{"compound": "tetragonal tungsten germanide (WGe)", "space_group": "P4/nmm", "method": "rVV10", "unit cell volume (Z = 2) [Å³]": 63.94}
{"compound": "1T-niobium diselenide", "method": "r2SCAN+D3(BJ)", "cell volume V (3 atoms) [Å³]": 65.68}
{"compound": "MgCdZn2O4", "space_group": "P3m1", "method": "LDA", "volume of the conventional unit cell [Å³]": 99.48, "number of formula units Z": 1, "volume per atom [Å³]": 12.44}
{"compound": "rhombohedral Si₂GeSn", "space_group": "R3m", "method": "rVV10", "cell volume V (hexagonal axes) [Å³]": 307.2, "number of formula units Z": 3}
{"compound": "orthorhombic La-Pt-Al compound LaPtAl₄", "space_group": "Cmcm", "method": "r2SCAN", "volume of the unit cell [Å³]": 469.4, "number of atoms in the cell": 24}
{"compound": "TiSiO4", "space_group": "Cmmm", "method": "r2SCAN", "volume of the conventional unit cell (12 atoms) [Å³]": 109.4, "volume per atom [Å³]": 9.113}
{"compound": "Fe9Ga2Si", "space_group": "I4/mmm", "method": "PBE", "unit cell volume [Å³]": 282.9, "number of atoms in the cell": 24}
{"compound": "trigonal ordered Mg₀.₅Zn₀.₅Te₀.₅Se₀.₅", "space_group": "P3m1", "method": "HSE06", "conventional cell volume [Å³]": 111.6, "number of atoms in the cell": 4}
{"compound": "RhNiZnGa", "space_group": "F-43m", "method": "LDA", "volume of the conventional unit cell [Å³]": 195.1, "number of formula units Z": 4}
{"compound": "CaAuGe", "space_group": "Imm2", "method": "r2SCAN", "unit cell volume (Z = 4) [Å³]": 251.5}
{"compound": "tetragonal Sc₂SiSe", "space_group": "I4₁/amd", "method": "HSEsol", "conventional cell volume [Å³]": 317.6, "number of atoms in the cell": 16}
{"compound": "β-mercury sulfide", "space_group": "F-43m", "method": "revPBE", "conventional cell volume (8 atoms) [Å³]": 223.1}
{"compound": "monoclinic Ca-Zn-Sn compound Ca₂ZnSn₂", "space_group": "C2/m", "method": "PBEsol", "unit cell volume (20 atoms) [Å³]": 512.7}
{"compound": "trigonal calcium lead iodide (Ca₂PbI₆)", "space_group": "P-31m", "method": "HSE06+D3", "unit cell volume [Å³]": 386.3, "number of formula units Z": 1}
{"compound": "orthorhombic cesium copper oxide (CsCuO)", "space_group": "Cmcm", "method": "PBE", "volume of the unit cell [Å³]": 328.7, "number of formula units Z": 4, "volume per atom [Å³]": 27.39}
{"compound": "tetragonal calcium magnesium titanium oxide (CaMg₃₀TiO₃₂)", "space_group": "P4/mmm", "method": "r2SCAN+U", "volume of the unit cell (Z = 1) [Å³]": 608.6}
{"compound": "elpasolite cesium sodium indium chloride", "method": "r2SCAN+rVV10", "cell volume (40 atoms) [Å³]": 1146}
{"compound": "orthorhombic Pt-Cd-Al compound PtCdAl₂", "space_group": "Cmcm", "method": "r2SCAN", "unit cell volume [Å³]": 281.8, "number of atoms in the cell": 16}
{"compound": "trigonal Ga₂PAs", "space_group": "P3m1", "method": "PBE", "unit-cell volume [Å³]": 88.94, "number of formula units Z": 1}
{"compound": "rhombohedral lithium neptunium oxide (Li₆NpO₆)", "space_group": "R-3m", "method": "r2SCAN", "cell volume V (hexagonal axes) [Å³]": 440.3, "number of atoms in the cell": 39, "volume per atom [Å³]": 11.29}
{"compound": "tetragonal Ba₂Mg₄Au₂ZnCd", "space_group": "P4mm", "method": "PET-OMat-S (machine-learned potential)", "unit cell volume [Å³]": 538.3, "number of formula units Z": 2}
{"compound": "orthorhombic Er-Pd-Ga compound ErPdGa₂", "space_group": "Cmcm", "method": "r2SCAN", "unit cell volume [Å³]": 286.7, "number of formula units Z": 4, "volume per atom [Å³]": 17.92}
{"compound": "monoclinic SbGaTe₃", "space_group": "P2₁/m", "method": "HSE06+D3(BJ)", "unit cell volume [Å³]": 302.7, "number of formula units Z": 2}
{"compound": "cubic molybdenum phosphide (Mo₃P₇)", "space_group": "Im-3m", "method": "r2SCAN", "volume of the unit cell [Å³]": 607.2, "number of formula units Z": 4}
{"compound": "cubic scandium ruthenium antimonide (ScRu₂Sb)", "space_group": "Fm-3m", "method": "r2SCAN+rVV10", "unit cell volume [Å³]": 253.1, "number of atoms in the cell": 16}
{"compound": "monoclinic Sb₄As₂PNF₂", "space_group": "Cm", "method": "PBE", "cell volume V [Å³]": 473.3, "number of formula units Z": 2}
{"compound": "trigonal titanium niobium indium carbide (TiNbInC)", "space_group": "P-3m1", "method": "MACE-MPA-0 (machine-learned potential)", "unit cell volume [Å³]": 126.1, "number of atoms in the cell": 8, "volume per atom [Å³]": 15.76}
{"compound": "tetragonal Li₂Ag₄Ca₃Mg₃F₁₈", "space_group": "P4/mmm", "method": "r2SCAN+rVV10", "unit-cell volume (30 atoms) [Å³]": 359.1}
{"compound": "Ti6AgSb2", "space_group": "P-62m", "method": "r2SCAN", "unit cell volume (9 atoms) [Å³]": 165.3}
{"compound": "AcN", "space_group": "Fm-3m", "method": "r2SCAN", "unit cell volume (8 atoms) [Å³]": 169.6, "volume per atom [Å³]": 21.20}
{"compound": "B2AsSb", "space_group": "R3m", "method": "PET-OMat-S (machine-learned potential)", "unit cell volume (hexagonal axes) [Å³]": 194.7, "number of atoms in the cell": 12}
{"compound": "monoclinic hafnium zirconium titanium oxide (HfZrTi₂O₈)", "space_group": "Pm", "method": "MACE-MPA-0 (machine-learned potential)", "conventional cell volume [Å³]": 134.4, "number of formula units Z": 1, "volume per atom [Å³]": 11.20}